{"compound": "InNi2Al", "space_group": "P63/mmc", "method": "r²SCAN+rVV10", "unit cell volume [Å³]": 112.1, "number of formula units Z": 2}
{"compound": "PdPb2", "space_group": "I4/mcm", "method": "MACE-MPA-0 (machine-learned potential)", "unit cell volume [Å³]": 291.8, "number of formula units Z": 4}
{"compound": "RbSbF6", "space_group": "R-3", "method": "SevenNet-l3i5 (machine-learned potential)", "unit cell volume (hexagonal axes, Z = 3) [Å³]": 426.7, "volume per atom [Å³]": 17.78}
{"compound": "MnAcGe", "space_group": "P4/nmm", "method": "r2SCAN", "unit cell volume (Z = 2) [Å³]": 151.0}
{"compound": "Sc4PAsBi2", "space_group": "P2/m", "method": "r²SCAN+SOC", "unit cell volume [Å³]": 184.1, "number of formula units Z": 1}
{"compound": "YBi2ScO6", "space_group": "P1", "method": "r2SCAN", "unit cell volume (20 atoms) [Å³]": 304.7}
{"compound": "AlSb3O6", "space_group": "Cmc21", "method": "r²SCAN+rVV10", "unit cell volume [Å³]": 605.2, "number of atoms in the cell": 40}
{"compound": "Ga4C", "space_group": "R-3m", "method": "PBE", "unit cell volume (hexagonal axes) [Å³]": 245.2, "number of atoms in the cell": 15, "volume per atom [Å³]": 16.35}
{"compound": "Al5Ni2Ti4", "space_group": "P2/m", "method": "MACE-MPA-0 (machine-learned potential)", "remark": "doubtful: it relaxed to a cell whose proportions differ from the given one's by over 8%", "unit cell volume (11 atoms) [Å³]": 166.7}
{"compound": "GaPd2Mg", "space_group": "Fm-3m", "method": "LDA", "unit cell volume [Å³]": 228.5, "number of atoms in the cell": 16, "volume per atom [Å³]": 14.28}
{"compound": "HfSTe", "space_group": "P63mc", "method": "LDA", "unit cell volume (Z = 2) [Å³]": 146.7}
{"compound": "FrNa2AsTe4", "space_group": "I-42m", "method": "r2SCAN", "unit cell volume [Å³]": 651.8, "number of formula units Z": 2}
{"compound": "ordered W0.5Mo0.5", "space_group": "Fd-3m", "method": "PET-MAD-S 1.6 (machine-learned potential)", "unit cell volume (16 atoms) [Å³]": 253.5, "volume per atom [Å³]": 15.85}
{"compound": "Cd3Mg2SSe4", "space_group": "R3m", "method": "r2SCAN", "unit cell volume (hexagonal axes) [Å³]": 813.4, "number of formula units Z": 3, "volume per atom [Å³]": 27.11}
{"compound": "SnCu5", "space_group": "C2", "method": "mBEEF", "unit cell volume (Z = 2) [Å³]": 156.3, "volume per atom [Å³]": 13.02}
{"compound": "TiIn3N4", "space_group": "Pm-3m", "method": "LDA", "unit cell volume (Z = 1) [Å³]": 92.66}